Q: What does r2SCAN give for La2Ti2O7 in P21?
A: The electronic permittivity is 5.17, the ionic permittivity is 56.2, the refractive index is 2.27, the birefringence is 0.111, the reflectance below the gap is 0.152 and the electronic polarisability is 19.4 Å³ per formula unit.

Q: What does r2SCAN+rVV10 shifted to the HSE06 gap give for stannite CdAg2GeSe4 in I-42m?
A: The theoretical onset above band gap is 0.02 eV, the onset of direct absorption at 10 per μm is 2.10 eV, the direct absorption at 589 nm is 10 per μm and the efficiency of an ideal solar cell 0.5 μm thick by direct absorption is 27.5 %.